DFT results

formula & space group & system & functional & remark & result \\
\hline
tetragonal Ag1 Br4 Co1 Cu1 & I$\bar{4}$ & [110] axis strained uniaxially by +1.5% & r²SCAN & - & largest on-site spin moment 2.501 μB; elastic strain energy 0.271 meV/atom; uniaxial stress (tension positive) 0.208 GPa \\
CaF2 & - & Ni migration by the interstitial mechanism, fluorite-type, charge 0 & HSE06 & this method missed its lab check & energy barrier for migration in three dimensions 0.66 eV \\
trigonal Cu1 La1 P2 Zn1 & P3m1 & - & r²SCAN & - & 1D u$_{rms}$(La) at 0 K 0.034 Å; 1D u$_{rms}$(Cu) at 0 K 0.051 Å; 1D u$_{rms}$(Zn) at 0 K 0.047 Å; 1D u$_{rms}$(P) at 0 K 0.048 Å \\
orthorhombic Cu1 Ga6 & Cmcm & - & r²SCAN & elastically unstable & calculated density 6.69 g/cm^3 \\
tetragonal Ge1 Mn1 N1 O1 & P4/nmm & neutral vacant nitrogen site, under nitrogen-rich conditions & r²SCAN+rVV10 & Another defect let the crystal relax to a form that is 36 meV per atom lower, so the crystal is unstable at 0 K, and these numbers are for the undistorted form & formation energy before relaxation 2.21 eV; total magnetic moment change ΔM 0.0 μB \\
Sr3V2O8 & R-3m & holes & r²SCAN+SOC & - & thermopower at room temperature for a doping level of 1e+18 cm⁻³ 770 μV K⁻¹; thermopower at room temperature for a doping level of 1e+19 cm⁻³ 571 μV K⁻¹; thermopower at room temperature for a doping level of 1e+20 cm⁻³ 374 μV K⁻¹; thermopower at room temperature for a doping level of 1e+21 cm⁻³ 182 μV K⁻¹ \\
hexagonal Na2 S1 Se1 & P$\bar{6}$m2 & - & r²SCAN & - & volume 23.6 A^3/atom \\
KCaPuCl6 & P-31c & - & r²SCAN+U & - & Ca quadrupolar coupling magnitude 0.503 MHz; highest zero-field quadrupole resonance frequency of the Ca nuclei 0.107 MHz; electric field gradient (EFG) V$_{zz}$ at chlorine nuclei -3.61 ×10²¹ V/m²; η of the EFG at Cl 0.70; Cl quadrupolar coupling magnitude 7.13 MHz; highest zero-field quadrupole resonance frequency of the Cl nuclei 3.84 MHz \\